- orthorhombic tungsten silicide WSi (Amm2, orthorhombic): DFT-PBEsol cell volume V 58.63 Å³, number of atoms in the cell 4
- orthorhombic In3PAs2 (Cmc21, orthorhombic): DFT-r2SCAN cell volume V 660.8 Å³, number of atoms in the cell 24
- trigonal tin cadmium zinc telluride SnCd2Zn3Te6 (P3m1, trigonal): PET-OMat-S (machine-learned potential) cell volume V (12 atoms) 410.7 Å³
- hexagonal barium bismuth gallium oxide Ba3BiGaO3 (P63/m, hexagonal): DFT-r2SCAN cell volume V (16 atoms) 401.4 Å³
- monoclinic indium sulfide In2S3 (Cc, monoclinic): DFT-r2SCAN cell volume V 527.1 Å³, number of formula units Z 4
- tetragonal URhGa5 intermetallic (P4/mmm, tetragonal): DFT-r2SCAN cell volume V 126.6 Å³, number of atoms in the cell 7
- baddeleyite-type NbON (P21/c, monoclinic): DFT-r2SCAN cell volume V 128.6 Å³, number of formula units Z 4
- orthorhombic scandium gallium antimonide Sc2GaSb (Cmcm, orthorhombic): DFT-PBEsol cell volume V 351.6 Å³, number of formula units Z 4